## Sn₂ScY₃C in Immm
r²SCAN results
colour CIELAB (L*): 75
colour CIELAB (a*): -1
colour CIELAB (b*): 10
colour CIELAB (C*): 10

## YIn2 in I41/amd
r²SCAN results
colour CIELAB (L*): 83
colour CIELAB (a*): 0.00
colour CIELAB (b*): 2
colour CIELAB (C*): 2

## GaMg₄Ca in Pmma
r²SCAN results
colour CIELAB (L*): 89
colour CIELAB (a*): 1
colour CIELAB (b*): -2
colour CIELAB (C*): 2

## CaNiIn in Pnma
r²SCAN results
colour CIELAB (L*): 77
colour CIELAB (a*): 1
colour CIELAB (b*): 3
colour CIELAB (C*): 3

## Ta5Mo4Pt in P4/mmm
r²SCAN results
colour CIELAB (L*): 80
colour CIELAB (a*): 2
colour CIELAB (b*): 5
colour CIELAB (C*): 5

## AlIr₃La₂Si₄ in P4̄m2
r²SCAN results
colour CIELAB (L*): 73
colour CIELAB (a*): 3
colour CIELAB (b*): 6
colour CIELAB (C*): 7

## Hf2ZrAgN in P4/mmm
r²SCAN results
colour CIELAB (L*): 76
colour CIELAB (a*): 3
colour CIELAB (b*): 0.00
colour CIELAB (C*): 3

## AlRh₂La₂ in Cmce
r²SCAN results
colour CIELAB (L*): 76
colour CIELAB (a*): 2
colour CIELAB (b*): -2
colour CIELAB (C*): 2